Simulation summary

Formula & Symmetry & Case & Method & Remark & Result \\
\hline
amorphous O$_{0.6}$Al$_{0.4}$ & - & Al-site As (As$_{\mathrm{Al}}$) & DFT-HSE06 & this method missed its lab check; a learned potential made the glass & SD of vertical charge transition level from E$_{VBM}$ across defect sites (q: +2 → +1) 0.33 eV; SD of vertical charge transition level from E$_{VBM}$ across defect sites (q: +1 → +2) 0.59 eV; SD of vertical charge transition level from E$_{VBM}$ across defect sites (q: +1 → 0) 0.51 eV; SD of vertical charge transition level from E$_{VBM}$ across defect sites (q: -1 → 0) 0.66 eV \\
K$_5$AuPoO$_2$ & P4/mmm, No. 123 & - & r²SCAN+rVV10 shifted to the HSE06 gap & - & RI (long-wavelength limit) 1.86; electronic dielectric constant 3.46; index of refraction at 589 nm 1.94; Δn(λ → ∞) 0.129; 589 nm birefringence 0.171; photon energy at which the direct absorption coefficient reaches 1 μm⁻¹ 2.93 eV \\
FrSc(SeO$_4$)$_2$ & P$\bar{3}$, No. 147 & Sc-site Mg (Mg$_{\mathrm{Sc}}$), equilibrated with the crystal's decomposition phases & r²SCAN with HSE06 band edges & further charges may be stable & defect formation energy at the valence band maximum (q = +1) 1.49 eV; defect formation energy at the valence band maximum (q = 0) 1.09 eV; defect formation energy at the valence band maximum (q = -1) 3.11 eV \\
LiEu4(CN2)3I3 & P63/mmc & - & DFT-r2SCAN & - & in-plane (ab) electron effective mass 1.9 mₑ; electron mass parallel to the c-axis 1.7 mₑ \\
Ti$_2$PdGe$_2$ & P4/mbm, No. 127 & - & DFT-r2SCAN & - & nearest-neighbour Ge–Ge distance 2.45 angstrom; minimum Pd–Ge interatomic distance 2.51 angstrom; minimum Ti–Ge interatomic distance 2.60 angstrom \\
BT4 (BaTi$_4$O$_9$) & Pmmn, No. 59 & H interstitial (H$_{\mathrm{i}}$) & r²SCAN with HSE06 band edges & - & number of singly occupied orbitals in the +1 charge state 0.00; number of singly occupied orbitals in the 0 charge state 1; number of singly occupied orbitals in the -1 charge state 0.00 \\
Cu2ZnSnSeS3 & P1 & - & DFT-r2SCAN & - & avg. on-site spring constant k of Cu 61 N/m; avg. on-site spring constant k of Zn 101 N/m; avg. on-site spring constant k of Sn 197 N/m; avg. on-site spring constant k of Se 137 N/m; avg. on-site spring constant k of S 144 N/m \\
barium hexafluoroarsenate (Ba(AsF$_6$)$_2$) & P1, No. 1 & As-site Mo (Mo$_{\mathrm{As}}$), Wyckoff 1a (0.49, 0.54, 0.26), at the chemical potential limit that most favors the defect & r²SCAN+rVV10 with HSE06 band edges & - & defect formation enthalpy with the Fermi energy at midgap 0.45 eV \\